Formula	Space group	System	Method	Result	experimental value
GaAl4P5	R3m	-	r2SCAN+rVV10	lattice thermal conductivity in its best direction at 300 K by the Boltzmann equation in r2SCAN 64.41 W/(m K)	-
Cs3Cu2MnCl9	P-3m1	-	r2SCAN+U+rVV10	electrons per atom (filled shells, Cl 3p) 5.6; band centre from the Fermi level (filled shells, Cl 3p) -2.15 eV	-
Pa2MoO6	I4/mmm	-	r2SCAN	calculated least direct gap 0.21 eV; calculated band gap with spin-orbit coupling 0.16 eV	-
Nb15Mo	Cmmm	-	r2SCAN	states at the Fermi level 1.30 per eV per atom	-
KAg5Cl8	P-1	-	r2SCAN+rVV10	energy above hull 39 meV/atom; cohesive energy 2.81 eV/atom; density 4.38 g/cm³	-
RbCrCl3	P-1	at 300 K	r2SCAN+U+rVV10	median free path (heat carriers) 4.1 nm; median speed (heat carriers) 1.8 km/s; median lifetime (heat carriers) 2.2 ps	-
GeBrF	Pnma	-	HSE06	calculated band gap 3.95 eV	-
Pd9PtBi2	P4/mmm	-	r2SCAN	unscreened plasma energy of free electrons 2.59 eV; least unscreened plasma energy over polarisations 2.50 eV; plasmonic quality −ε1/ε2 at 633 nm 0.24; sunlight absorbed by an opaque piece 33 %; daylight through a 10 nm film 17 %; width of hyperbolic range 0.00 eV	-
argutite (GeO2)	-	-	r2SCAN	formation energy -1.82 eV per atom	formation enthalpy -580 kJ/mol (α, tetragonal)
RbCuCdF6	Imma	-	r2SCAN	mean Bader charge (Rb) 0.93 e; mean Bader charge (Cu) 1.75 e; mean Bader charge (Cd) 1.52 e; mean Bader charge (F) -0.70 e	-
SrY2O4	Fd-3m	point defect V(Sr), in the growth that favours it most	r2SCAN with HSE06 band edges	formation energy with Fermi level at valence band top (charge +4) 2.31 eV; formation energy with Fermi level at valence band top (charge +3) 2.68 eV; formation energy with Fermi level at valence band top (charge +1) 4.19 eV; formation energy with Fermi level at valence band top (charge -1) 5.75 eV; formation energy with Fermi level at valence band top (charge -2) 7.55 eV	-
Ba8Ti3Nb4O24	P3m1	-	r2SCAN	mean Bader basin volume (Ba) 21.8 Å³; mean Bader basin volume (Ti) 6.9 Å³; mean Bader basin volume (Nb) 9.1 Å³; mean Bader basin volume (O) 13.3 Å³	-